Simulation summary

3C-SiC(110) covered by Tl
functional: r²SCAN with HSE06 band edges
remark: this method failed its lab check
Schottky barrier to the conduction band: 0.75 eV
Schottky barrier to the valence band: 1.47 eV

tetragonal Zr5BN4 (I4/m)
functional: r2SCAN meta-GGA
remark: metallic, and in good metals electrons carry most of the heat
bulk modulus divided by modulus of rigidity: 1.46
longitudinal elastic wave velocity (v_l): 8.13 km/s
transverse sound velocity: 4.87 km/s
average elastic wave velocity v_m: 5.39 km/s
T_Debye: 690 K
minimum lattice thermal conductivity: 1.8 W/m-K